First-principles data

Ni5AlP2 in Immm by r2SCAN meta-GGA (remark: metallic, and in good metals electrons carry most of the heat) -> bulk over shear modulus 2.88, longitudinal sound speed 6.26 km/s, transverse sound speed 3.05 km/s, mean sound speed 3.43 km/s, Debye temperature 449 K, minimum lattice thermal conductivity 1.3 W/(m K)
Pb3CdSe4 in R-3m, (01-15) surface by r²SCAN+rVV10 -> surface energy 0.45 J/m2
cadmium sulfide (CdS) in R3m, +3% uniaxial strain along [1-100] by r2SCAN meta-GGA -> hole mass (harmonic mean over directions) 0.416 m_e, energy relative to the unstrained cell 3.336 meV/atom, uniaxial stress, positive in tension 1.517 GPa; vs measured: unstrained CdS (P63mc): hole mass 0.8 m_e (300 K)
cotunnite-type SrH2 in Pnma, (101) surface, ending in SrH over H, from the bulk band edges by r2SCAN meta-GGA -> surface electron affinity 0.68 eV
K2SrSnTe4 in I-42m, -1.5% uniaxial strain along [100] by r2SCAN meta-GGA (remark: doubtful) -> mean electronic relative permittivity 6.005, long-wavelength refractive index (mean over directions) 2.450
ScTaGa in P4/nmm by DFT (PBEsol) -> lowest optical phonon at the zone centre (negative if imaginary) 110.9 cm⁻¹
Sb5B22N22H2Br7F2 in P1 by r²SCAN+rVV10 -> volume 14.4 Å³/atom
WTi2Si2C5 in R3m, B substituting for C (site 3 of 5), 1 in 20 by DFT (PBEsol) -> substitution energy 1.78 eV
Ca2HfS4 in Cmmm, holes by HSE06 with spin–orbit coupling -> Seebeck coefficient at 900 K (doping 1e+18 per cm³) 732 μV/K, Seebeck coefficient at 900 K (doping 1e+19 per cm³) 534 μV/K, Seebeck coefficient at 900 K (doping 1e+20 per cm³) 343 μV/K, Seebeck coefficient at 900 K (doping 1e+21 per cm³) 177 μV/K
WSn2Se6 in P-6m2 by r2SCAN meta-GGA -> density of states within about 0.2 eV of the Fermi level 0.172 states/eV per atom
Na6PoO6 in R-3 by r2SCAN meta-GGA -> electron density of states mass 0.47 m_e, effective density of conduction states at 300 K 8.2e+18 per cm³, distance to the next conduction band 2.97 eV, hole mass 15 m_e, hole density of states mass 28 m_e, effective density of valence states at 300 K 3.7e+21 per cm³
EuCuSeF in P4/nmm by r2SCAN meta-GGA -> other spins edge below the valence band top 1.33 eV, other spins edge above the conduction band bottom 0.37 eV